- Sb2TeSe2 (Pnma, no. 62), Mössbauer hyperfine parameters of 121Sb: r²SCAN+rVV10 mean isomer shift against InSb -5.43 mm/s
- Ba2Pt4AgSb3 (P-4m2, no. 115), Mössbauer hyperfine parameters of 121Sb: DFT (r2SCAN) mean isomer shift against InSb 1.14 mm/s